DFT results

K<sub>2</sub>Mg<sub>3</sub>S<sub>4</sub> [P2/c]
functional: DFT-r2SCAN
magnetic moment: 0.00 Bohr magnetons per atom